Crystal, Space group, System, experimental value, Method, Result
B1 CV, -, -, "band gap 0 eV (NaCl type, a metal, no gap)", HSE06 hybrid DFT, calculated band gap E_g 0.0 eV
InMg2Y8, "C2/m, no. 12", -, -, r2SCAN meta-GGA, Curie temp. 12 K; mean-field ordering temperature 17 K; paramagnetic Curie–Weiss temperature 13 K; energy span of the magnon dispersion 238 meV
LiLuNiPb, F-43m, -, -, LAK, electron effective mass m* 0.56 m_0
CdMgO2, "R3m, no. 160", "biaxial ε_∥ = +3.6%, (0001) plane", -, rVV10, elastic strain energy 17.74 meV per atom; mean in-plane stress (negative in compression) 5.354 GPa